{"formula": "orthorhombic KCu2Cl4", "sg": "Fddd, no. 70", "xc": "r²SCAN+U+rVV10", "main component Vzz of the EFG tensor at K [×10²¹ V/m²]": -1.99, "η of the EFG at K": 0.59, "K NQCC (absolute value) [MHz]": 2.91, "highest zero-field quadrupole resonance frequency of the K nuclei [MHz]": 1.54, "main component Vzz of the EFG tensor at Cu [×10²¹ V/m²]": -0.47, "η of the EFG at Cu": 0.46}
{"formula": "trigonal C7H3N2NaO6", "sg": "P3_121, no. 152", "xc": "r²SCAN+rVV10", "main component Vzz of the EFG tensor at Na [×10²¹ V/m²]": -0.71, "η of the EFG at Na": 0.51, "Na NQCC (absolute value) [MHz]": 1.79, "highest zero-field quadrupole resonance frequency of the Na nuclei [MHz]": 0.933, "main component Vzz of the EFG tensor at N [×10²¹ V/m²]": -2.49, "η of the EFG at N": 0.07}
{"formula": "Sr2CeIrO6", "sg": "P21/c", "xc": "DFT-r2SCAN", "main component Vzz of the EFG tensor at Sr [×10²¹ V/m²]": -4.00, "η of the EFG at Sr": 0.58, "Sr NQCC (absolute value) [MHz]": 29.5, "highest zero-field quadrupole resonance frequency of the Sr nuclei [MHz]": 4.78}
{"formula": "cubic YV2Al20", "sg": "Fd-3m, no. 227", "xc": "DFT-r2SCAN", "main component Vzz of the EFG tensor at Y [×10²¹ V/m²]": 0.00, "main component Vzz of the EFG tensor at V [×10²¹ V/m²]": -2.40, "η of the EFG at V": 0.00, "V NQCC (absolute value) [MHz]": 3.02, "highest zero-field quadrupole resonance frequency of the V nuclei [MHz]": 0.647}
{"formula": "SrRhIrSi2", "sg": "I-4m2", "xc": "DFT-r2SCAN", "main component Vzz of the EFG tensor at Si [×10²¹ V/m²]": 2.02, "η of the EFG at Si": 0.41}
{"formula": "triclinic In2CrSnBr6", "sg": "P-1, no. 2", "xc": "r²SCAN+U+rVV10", "main component Vzz of the EFG tensor at Sn [×10²¹ V/m²]": -9.81, "η of the EFG at Sn": 0.81}
{"formula": "rhombohedral KAg2RhCl6", "sg": "R-3, no. 148", "xc": "r²SCAN+rVV10", "main component Vzz of the EFG tensor at Rh [×10²¹ V/m²]": 0.40, "η of the EFG at Rh": 0.00, "main component Vzz of the EFG tensor at Cl [×10²¹ V/m²]": 16.3, "η of the EFG at Cl": 0.22, "Cl NQCC (absolute value) [MHz]": 32.2, "highest zero-field quadrupole resonance frequency of the Cl nuclei [MHz]": 16.2}
{"formula": "Ti4NbCo5", "sg": "P4/mmm", "xc": "DFT-r2SCAN", "main component Vzz of the EFG tensor at Nb [×10²¹ V/m²]": 0.65, "η of the EFG at Nb": 0.00, "Nb NQCC (absolute value) [MHz]": 5.00, "highest zero-field quadrupole resonance frequency of the Nb nuclei [MHz]": 0.834}